HSE06 gives Cu3TaS2Te2 (Cmm2) (+3% uniaxial strain along [010], other dimensions held) a calculated smallest direct gap of 2.610 eV. DD-PBE0 gives MgCd2ZnTe4 (Amm2) a calculated smallest direct gap of 1.879 eV. HSE06 predicts that CaSc₂TiO₆ (R-3) (cell parameters taken from CaSc₂HfO₆) has a calculated smallest direct gap of 5.160 eV. TASK predicts that Hg₂Be₃Se₃Te₂ (Cm) (ε_[010] = +1%, uniaxial) has a calculated smallest direct gap of 1.455 eV. PBE0 predicts that lanthanum copper oxysulfide (LaCuOS) (Cmme) has a calculated smallest direct gap of 3.172 eV. In experiments on LaCuOS (tetragonal, P4/nmm), the band gap is 3.14 eV (direct). HISS gives FrAu₂CuSe₂ (C2/m) (cell parameters taken from FrAu₂CuS₂) a calculated smallest direct gap of 2.778 eV. evGW0@r2SCAN predicts that Ba₃Sc₂Bi₄ (C2/m) (remark: doubtful: the step to a band edge, which was taken from another method's bands, may not hold here) has a calculated smallest direct gap of 1.167 eV. PBEsol gives Ca4TiSiO8 (Cmmm) a calculated smallest direct gap of 2.780 eV. DD-RSH-CAM+SOC predicts that scandium oxysulfide (Sc₂O₂S) (P-3m1) has a calculated smallest direct gap of 4.396 eV. HISS gives Si₂H₂Cl₄ (P2₁/c) a calculated smallest direct gap of 6.406 eV. HSE12 gives In₃Al₄P₄Sb₃ (R3m) (remark: doubtful) a calculated smallest direct gap of 0.347 eV. r2SCAN+D3(BJ) gives Ba₂GaO₃Br (P4/nmm) (cell parameters taken from Ba₂InO₃Br) a calculated smallest direct gap of 2.113 eV. HSE06 predicts that SrAg₂GeS₄ (I222) has a calculated smallest direct gap of 1.680 eV. HISS gives ordered Mg₀.₅Hg₀.₅S (Cm) a calculated smallest direct gap of 2.869 eV and a hole mass (harmonic mean over directions) of 0.977 m_e. rVV10 gives ordered TlGaS₁.₅Te₀.₅ (P3m1) (external pressure of 1.5 GPa) (remark: doubtful: the gap is so narrow that the bands may be crossed or inverted) a calculated smallest direct gap of 0.213 eV. HSEsol+SOC predicts that In₄BAs₅ (R3m) (cell parameters taken from In₄BSb₅) has a calculated smallest direct gap of 0.199 eV.